Computed values

Within r2SCAN meta-GGA, the (100) surface of Mg3ZnN [Pm-3m] (remark: on the Mg2N side of (100), N next to Mg, H to Mg and N) is found to have an energy barrier for NH₃ dissociation from the molecularly adsorbed state (r²SCAN) of 0.57 eV, an energy barrier for dissociating gaseous NH₃ on the surface (r²SCAN) of 0.02 eV and a transition-state (TS) energy for NH₃ splitting at the r2SCAN level of 0.02 eV. Within r2SCAN meta-GGA, the (001) surface of Mo12GeSi3 [Pmmm] (remark: on the Mo2Ge side of (001), next to Mo) is found to have an energy barrier for NH₃ dissociation from the molecularly adsorbed state (r²SCAN) of 0.53 eV, a transition-state (TS) energy for NH₃ splitting at the r2SCAN level of -0.48 eV and an E_FS(NH₃ dissociation, adjacent fragments, r²SCAN) of -1.88 eV.